Calculated properties

Q: What does rVV10 give for TiVHf2S8 (P-3m1)?
A: The unit-cell volume is 249.6 Å³ and the number of formula units Z is 1.

Q: What does PBEsol give for rock-salt ZrN (Fm-3m)?
A: The unit-cell volume is 94.49 Å³, the number of formula units Z is 4 and the volume per atom is 11.81 Å³.